Calculated properties

When Ge in place of Si at the interface of Y3Si5(0001) on Si(111) (1.3×10¹⁴ per cm²) is calculated with r²SCAN (remark: an idealized interface; this method failed its lab check), the segregation energy (from the interior of Si) is -0.15 eV, the segregation energy (from the interior of Y3Si5) is -0.01 eV, the partition energy (inside Y3Si5 less inside Si) is -0.14 eV and the shift of the electron barrier (doped less clean) is -0.01 eV.
We ran r2SCAN+rVV10 shifted to the HSE06 gap on Np(IO3)4 (No. 86) and found that its refractive index at long wavelengths is 2.01, its electronic permittivity is 4.04, its refractive index at 589 nm is 2.05, its birefringence at long wavelengths is 0.078, its birefringence at 589 nm is 0.086 and its Abbe number is 34.